Calculated properties

We ran PBEsol+DMFT on Ta5Cu intermetallic (#65) and found that its Sommerfeld parameter γ is 9.786 mJ/(mol K²).
When Co2PtSiGe (#38) (P = 2 GPa) is calculated with PBEsol+DMFT, the Sommerfeld parameter γ is 18.250 mJ/(mol K²).
We ran PBEsol+DMFT on A15 trichromium silicide (Cr3Si) (-1.2% (001) biaxial strain) and found that its Sommerfeld parameter γ is 7.740 mJ/(mol K²).
When Pt10CuNi (P2/m) is calculated with PBEsol+DMFT, the Sommerfeld parameter γ is 44.89 mJ/(mol K²).
We ran PBEsol+DMFT on TiAg intermetallic (#51) ((010) biaxial strain, ε∥ = +2.4%, ε⊥ = 0) and found that its Sommerfeld parameter γ is 13.286 mJ/(mol K²).
We ran PBEsol+DMFT on D022 VPt3 (#139) (uniaxial [110] strain of +0.75%) and found that its Sommerfeld parameter γ is 16.536 mJ/(mol K²).
We ran PBEsol+DMFT on Ti3TaIn2C2 (P3m1) and found that its Sommerfeld parameter γ is 5.752 mJ/(mol K²).
When PrFeSi2 (Cmcm) is calculated with PBEsol+DMFT, the Sommerfeld parameter γ is 7.172 mJ/(mol K²).
When rutile VO2 (P42/mnm) is calculated with PBEsol+DMFT, the Sommerfeld parameter γ is 20.862 mJ/(mol K²).
We ran PBEsol+DMFT on zirconium vanadium tungsten nitride (ZrV2WN2) (#99) and found that its Sommerfeld parameter γ is 10.392 mJ/(mol K²).
When CoRu3 intermetallic (#123) is calculated with PBEsol+DMFT, the Sommerfeld parameter γ is 14.324 mJ/(mol K²).
We ran PBEsol+DMFT on iron cobalt boride (FeCo2B) (#62) and found that its Sommerfeld parameter γ is 46.96 mJ/(mol K²).